| Crystal | Space group | Functional | Result |
|---|---|---|---|
| CsGeB3O7 | Pna21, No. 33 | r2SCAN | unit-cell volume 662.4 Å³; number of atoms in the cell 48; volume per atom 13.80 Å³ |
| HfSiC2 | Pm | LDA | unit-cell volume 235.5 Å³; number of atoms in the cell 20; volume per atom 11.77 Å³ |
| Fe2PdAl2B2 | Cmmm, No. 65 | r2SCAN | unit-cell volume (Z = 2) 147.7 Å³; volume per atom 10.55 Å³ |
| CdZn2S2Se | C222, No. 21 | HISS | unit-cell volume 241.1 Å³; number of formula units Z 2; volume per atom 20.09 Å³ |